Crystal  Symmetry  Method  Mean linear thermal expansion from 300 to 1000 K by r2SCAN [10⁻⁶/K]  Thermal pressure coefficient at 300 K by r2SCAN [MPa/K]  Mean Grüneisen parameter at 300 K by r2SCAN  Mean linear thermal expansion at 300 K by r2SCAN with dispersion forces [10⁻⁶/K]
pilsenite (Bi4Te3)  R-3m  r²SCAN+rVV10, quasi-harmonic to first order  13.7  1.32  1.13  13.6